First-principles data

Within r2SCAN+rVV10, aluminum chloride (AlCl4) (C2/m, No. 12) is found to have an electron mass (at 2° from a) of 0.57 m_e and an electron mass (at 2° from the normal to the ab plane) of 12 m_e.
Within r2SCAN, BLi5Se4 (Pmmn, No. 59) is found to have an energy above hull of 58 meV/atom, a cohesive energy of 3.49 eV/atom and a density of 3.16 g/cm³.
Within SCAN, Cr2SiO4 (Fddd) is found to have a calculated least direct gap of 2.71 eV.
potassium lithium indium phosphide (K2LiInP2) (Cmce, No. 64) was studied in r2SCAN, where its field gradient Vzz (Li) equals 0.024 ×10²¹ V/m², its field gradient's asymmetry (Li) equals 0.99, its quadrupole coupling size (Li) equals 0.024 MHz, its highest NQR line (Li) equals 0.014 MHz, its field gradient Vzz (In) equals 1.20 ×10²¹ V/m² and its field gradient's asymmetry (In) equals 0.94.
Within r2SCAN, Ti6CoGa2 intermetallic (P-62m, No. 189) is found to have an elastic constant (C11) of 217 GPa, an elastic constant (C12) of 97.1 GPa, an elastic constant (C13) of 83.2 GPa, an elastic constant (C33) of 189 GPa and an elastic constant (C44) of 73.6 GPa.
Within r2SCAN+rVV10, BeSe (110) with a BaF2 (110) overlayer is found to have a work of separation of 0.619 J/m², a shortest distance across of 1.48 Å and an interface dipole of -2.21 eV.
Within rVV10, ordered Hf0.2Zr0.8S0.6Se1.4 (P3m1, No. 156) is found to have a lowest optical phonon at the zone centre (negative if imaginary) of 13.56 cm⁻¹.
A native Ga interstitial (Ga_i) in ordered Ga0.5Al0.5F3 (R-3, No. 148) (growth conditions most conducive to defect formation) was studied in r2SCAN with HSE06 band edges (remark: further charges may be stable), where its formation energy with Fermi level at valence band top (charge +2) equals -7.18 eV and its formation energy with Fermi level at valence band top (charge +1) equals -2.77 eV.
C12H8N2NaO8P (P-1, No. 2) was studied in HSE06, where its calculated layer band gap equals 3.58 eV.
Within r2SCAN, ordered Hg0.25Cd0.5Zn0.25O (Pc, No. 7) is found to have a volume of 15.3 Å³ per atom.
A defect pair of a F interstitial and an As dopant on a Si site (F_i–As_Si) in zinc blende Si0.5Ge0.5 (ordered alloy phase) was studied in HSE06 (remark: As_Si–F_i(+2) can rearrange into a lower defect; F_i(+1) can rearrange into a lower defect; F_i can rearrange into a lower defect), where its binding energy (positive if they attract) (Fermi level at the valence band's top) equals -0.32 eV.
cesium sodium thorium selenide (Cs2Na2ThSe4) (C2/m, No. 12) was studied in r2SCAN+rVV10, where its volume equals 32.6 Å³ per atom.